Q: What does DFT-LDA give for Cu2CdGeSSe3 (#8)?
A: The volume of the conventional unit cell is 346.7 Å³, the number of atoms in the cell is 16 and the volume per atom is 21.67 Å³.

Task: estimate the PET-OMAD-S (machine-learned potential) result for Zn2SnPbAs2Sb2 (#40).
Answer: unit cell volume (Z = 4) 911.0 Å³